{"formula": "Ca2Ni2Zn", "sg": "Immm, No. 71", "xc": "DFT (r2SCAN)", "field gradient Vzz (Ca) [×10²¹ V/m²]": -2.39, "field gradient's asymmetry (Ca)": 0.98, "quadrupole coupling size (Ca) [MHz]": 2.36, "highest NQR line (Ca) [MHz]": 0.454, "field gradient Vzz (Ni) [×10²¹ V/m²]": -4.18, "field gradient's asymmetry (Ni)": 0.66}